With r²SCAN, we obtain for monoclinic La3Pd3Si (space group C2/m) a unit cell volume (28 atoms) of 675.9 Å³.
Calculations on Lu5Ge3 (space group P63/mcm) with vdW-DF-cx yield a unit cell volume of 356.0 Å³ and a number of atoms in the cell of 16.
With GGA-PBEsol, we obtain for orthorhombic Cr7C3 a unit cell volume (40 atoms) of 363.6 Å³.
Calculations on TaSi4C5 (space group P3m1) with r²SCAN yield a unit cell volume of 111.1 Å³ and a number of atoms in the cell of 10.
With r²SCAN, we obtain for hexagonal Pt3Sn4 (space group P6_3/mmc) a unit cell volume (Z = 2) of 318.2 Å³.
Calculations on zinc-blende SnGe with r²SCAN yield a unit cell volume of 230.3 Å³ and a number of formula units Z of 4.
With GGA-PBEsol, we obtain for orthorhombic CoNi5 (space group Cmmm) a unit cell volume (Z = 2) of 124.6 Å³ and a volume per atom of 10.38 Å³.
Calculations on In5BiSe (space group P3) with r2SCAN+rVV10 yield a unit cell volume of 1803 Å³, a number of formula units Z of 9 and a volume per atom of 28.62 Å³.
With EAM (force field), we obtain for monoclinic Fe2Pt5Ni3 (space group C2/m) a unit cell volume (Z = 2) of 253.8 Å³.
With SCAN, we obtain for trigonal GaAlAs2 (space group P3m1) a unit cell volume of 91.13 Å³ and a number of atoms in the cell of 4.
Calculations on marcasite-type RuP2 (space group Pnnm) with r²SCAN yield a unit cell volume (Z = 2) of 87.48 Å³ and a volume per atom of 14.58 Å³.
With r²SCAN, we obtain for Mn4Cu3As4 (space group I-42m) a unit cell volume (Z = 2) of 347.6 Å³.